With r²SCAN+U, we obtain for scandium orthotantalate in Cmmm, no. 65 an atomic volume of 11.9 Å³/atom.
Calculations on Au3RbS2 in P-3m1, no. 164 with PBEsol+D3(BJ) yield an atomic volume of 24.1 Å³/atom.
With r²SCAN+SOC, we obtain for VMgGe in P4/nmm, no. 129 (under 2 GPa) an atomic volume of 16.3 Å³/atom.
With r2SCAN, we obtain for NpCeNa2S4 in P2/m, no. 10 an atomic volume of 24.5 Å³/atom.
Calculations on HgCuAgSiSe4 in I-4, no. 82 with r²SCAN+D3(BJ)-ATM yield an atomic volume of 23.8 Å³/atom.
Calculations on In23CdBeAg7As16Se16 in P-42m, no. 111 with HSEsol yield an atomic volume of 27.2 Å³/atom.
Calculations on BeCd4Te5 in I-4, no. 82 with r2SCAN yield an atomic volume of 32.2 Å³/atom.
Calculations on a random alloy of CuGa0.625B0.375Se2 in I-42d with r2SCAN yield an atomic volume of 19.9 Å³/atom.
With r²SCAN+rVV10, we obtain for PtTeBr2 in P-1, no. 2 an atomic volume of 26.8 Å³/atom.
Calculations on TiPdO2 in Pmma, no. 51 with r²SCAN+U+rVV10 yield an atomic volume of 12.4 Å³/atom.
With r²SCAN+rVV10, we obtain for Nb2TlPS10 in Pc, no. 7 an atomic volume of 22.8 Å³/atom.
Calculations on Ru5Ni2Pt in Cm with PBEsol yield an atomic volume of 12.9 Å³/atom.